Simulation summary

Task: estimate the r²SCAN result for CsBaErO3 (Cmcm).
Answer: Er–O nearest-neighbor distance 2.09 Å, Ba–O nearest-neighbor distance 2.55 Å and Cs–O nearest-neighbor distance 3.15 Å